## Pb8Zr5Ti3O24 in Pm, Tl on Pb's site
the study of a defect (r2SCAN, along one configuration coordinate) results
FWHM of the defect emission band at room temperature: 0.61 eV
Huang-Rhys factor of the defect: 23.7

## YNbO2(SeO3)2 in Cmce, Hf on Nb's site
the study of a defect (r2SCAN, along one configuration coordinate) results
FWHM of the defect emission band at room temperature: 0.71 eV
Huang-Rhys factor of the defect: 21.1